* Mn3Pd12Al (P4/mmm): r2SCAN magnetisation 0.73 T, spin polarisation at Fermi level -26 %
* PtSn2HfS8 (P3m1), +1.2% isotropic strain within the (0001) plane: HSE06 calculated band gap 1.50 eV
* Ca6Pt2Au (Immm): r2SCAN reflectance (450 nm) 71 %, reflectance (550 nm) 75 %, reflectance (633 nm) 66 %, reflectance (650 nm) 66 %
* AlFeF6 (R-3): HSE06 calculated least direct gap 5.62 eV
* (11-20)-oriented PtCa4O6 surface (R-3c), Ca2O2 termination above Ca, from the bulk band edges: HSE06 surface ionization energy 4.82 eV
* AgBiCr4O14 (I4): r2SCAN + SOC (remark: The holes are so heavy that they may hop rather than move in bands, which the calculation assumes) undoped Seebeck coefficient with scattering by density of states (900 K) -954 μV/K
* C6H4BCl3N2Se (C2/m): r2SCAN+rVV10 shifted to the HSE06 gap calculated onset above band gap 0.05 eV, onset of direct absorption at 10 per μm 3.00 eV, direct absorption at 589 nm 0.00 per μm, efficiency of an ideal solar cell 0.5 μm thick by direct absorption 14.1 %
* interface of GaAs with Al0.25Ga0.75As0.8125Sb0.1875, strained to GaAs (001): HSE06 + SOC electron barrier from the first layer into the second 0.221 eV, hole barrier from the first layer into the second -0.156 eV, calculated first layer's gap 1.30 eV, calculated second layer's gap 1.37 eV
* Al2Pd3Nb (P4/mmm): r2SCAN field gradient Vzz (Nb) -0.93 ×10²¹ V/m², field gradient's asymmetry (Nb) 0.00, quadrupole coupling size (Nb) 7.17 MHz, highest NQR line (Nb) 1.20 MHz, field gradient Vzz (Al) -0.07 ×10²¹ V/m², field gradient's asymmetry (Al) 0.00
* AuKC2 (P42/mmc): r2SCAN+D4 volume 24.1 Å³ per atom
* amorphous Ta52Ba19Ga17Ge12 oxide: r2SCAN+rVV10 (remark: a learned potential made the glass; this method failed its lab check; its conductivities tend to be low) Allen-Feldman thermal conductivity (100 K) 0.319 W/(m K), Allen-Feldman thermal conductivity (150 K) 0.413 W/(m K), Allen-Feldman thermal conductivity (200 K) 0.480 W/(m K), Allen-Feldman thermal conductivity (250 K) 0.529 W/(m K), Allen-Feldman thermal conductivity (400 K) 0.615 W/(m K), Allen-Feldman thermal conductivity (500 K) 0.643 W/(m K)
* hcp Mg (P63/mmc), +3% biaxial strain in the (0001) plane, other dimensions held: PET-OMat-S (machine-learned potential) energy relative to the unstrained cell 9.048 meV/atom, mean in-plane stress, positive in tension 1.986 GPa
* AlGaCu2S4 (I-4): r2SCAN rms displacement at 298 K (Cu, c) 0.118 Å, rms displacement at 298 K (Cu, perpendicular to c) 0.118 Å, rms displacement at 298 K (Ga, c) 0.088 Å, rms displacement at 298 K (Ga, perpendicular to c) 0.090 Å, rms displacement at 298 K (Al, c) 0.086 Å, rms displacement at 298 K (Al, perpendicular to c) 0.089 Å
* TaO2F (Imma), n-type carriers: r2SCAN + SOC Seebeck coefficient at 900 K (doping 1e+18 per cm³) -699 μV/K, Seebeck coefficient at 900 K (doping 1e+19 per cm³) -501 μV/K, Seebeck coefficient at 900 K (doping 1e+20 per cm³) -311 μV/K, Seebeck coefficient at 900 K (doping 1e+21 per cm³) -148 μV/K
* ZnAg2Ni2 (I4/mmm): PET-OMat-S (machine-learned potential) shear modulus (Hill average) 42.53 GPa, Young's modulus (Hill average) 114.3 GPa, elastic constant C11 168.2 GPa, elastic constant C12 86.87 GPa, elastic constant C13 112.5 GPa, elastic constant C33 140.8 GPa
* Ge0.38Te0.22Se0.4 glass: r2SCAN+rVV10 (remark: a learned potential made the glass; this method failed its lab check; its conductivities tend to be low) Allen-Feldman thermal conductivity (600 K) 0.150 W/(m K)